DFT results

With PET-OMat-S (machine-learned potential), we obtain for trigonal Pb4S2SeTe [P3m1, No. 156] a conventional cell volume of 301.1 Å³ and a number of formula units Z of 1.

With r2SCAN+U, we obtain for monoclinic Cs2AgNiF6 [C2/m, No. 12] a conventional cell volume of 689.6 Å³ and a number of formula units Z of 4.

Calculations on orthorhombic CdSn3O4 [Pmm2, No. 25] with r2SCAN+rVV10 yield a conventional cell volume of 133.7 Å³ and a number of formula units Z of 1.

With DFT-PBE, we obtain for wurtzite CdS [P63mc] a conventional cell volume (Z = 2) of 103.7 Å³.

Calculations on Sc6SeO12 [R-3] with DFT (r2SCAN) yield a conventional cell volume (hexagonal axes, Z = 3) of 623.6 Å³.

Calculations on wurtzite ZnTe [P63mc] with DFT (LDA) yield a conventional cell volume of 106.7 Å³ and a number of formula units Z of 2.

Calculations on monoclinic HgZnS2 [Cm, No. 8] with BEEF-vdW yield a conventional cell volume of 381.1 Å³ and a number of formula units Z of 4.

Calculations on L12 TaRh3 [Pm-3m, No. 221] with vdW-DF2 yield a conventional cell volume of 63.52 Å³ and a number of formula units Z of 1.

With DFT (r2SCAN), we obtain for tetragonal Ti2ReB2 [P4/mbm, No. 127] a conventional cell volume (10 atoms) of 111.2 Å³.

With DFT-PBEsol, we obtain for Li2Zn2AsP [Cm] a conventional cell volume of 370.8 Å³ and a number of atoms in the cell of 24.

Calculations on trigonal Ga2Al2AsBi3 [P3m1, No. 156] with optPBE-vdW yield a conventional cell volume (Z = 1) of 249.8 Å³ and a volume per atom of 31.23 Å³.

With DFT (r2SCAN), we obtain for TiW2Au [P42/mmc] a conventional cell volume of 128.6 Å³, a number of formula units Z of 2 and a volume per atom of 16.08 Å³.

With PBE+D3(BJ), we obtain for hexagonal InS (indium monosulfide) [P63/mmc, No. 194] a conventional cell volume of 211.1 Å³ and a number of formula units Z of 4.

Calculations on VZnCd2 [P4/mmm] with DFT (r2SCAN) yield a conventional cell volume (4 atoms) of 67.89 Å³.

With DFT-PBE, we obtain for orthorhombic ZrHfH2 [Pmm2, No. 25] a conventional cell volume of 153.4 Å³ and a number of formula units Z of 3.

Calculations on ilmenite NaBiO3 [R-3] with hybrid DFT (HSE06) yield a conventional cell volume (hexagonal axes) of 431.4 Å³ and a number of formula units Z of 6.

With PET-OMAD-S (machine-learned potential), we obtain for cubic Li2IrGa [F-43m, No. 216] a conventional cell volume of 207.1 Å³ and a number of formula units Z of 4.

Calculations on HfAg4 [I4/mmm] with DFT (r2SCAN) yield a conventional cell volume of 181.2 Å³ and a number of atoms in the cell of 10.

Calculations on trigonal CsGa3Th3Te3 [P-31m, No. 162] with r2SCAN+rVV10 yield a conventional cell volume (20 atoms) of 665.6 Å³.

Calculations on monoclinic Sr3AsP [P21/c, No. 14] with DFT (r2SCAN) yield a conventional cell volume (20 atoms) of 639.4 Å³ and a volume per atom of 31.97 Å³.

With rVV10, we obtain for monoclinic PtGeS2Se [C2/m, No. 12] a conventional cell volume of 466.8 Å³ and a number of formula units Z of 4.

With DFT (r2SCAN), we obtain for tetragonal ScCo2RuC [P4/mmm, No. 123] a conventional cell volume of 59.35 Å³, a number of formula units Z of 1 and a volume per atom of 11.87 Å³.

With DFT (r2SCAN), we obtain for tetragonal Sc4InN5 [I4/mmm, No. 139] a conventional cell volume of 234.6 Å³, a number of formula units Z of 2 and a volume per atom of 11.73 Å³.

Calculations on trigonal InGaSe2 [P-3m1, No. 164] with DFT (LDA) yield a conventional cell volume of 208.2 Å³, a number of atoms in the cell of 8 and a volume per atom of 26.02 Å³.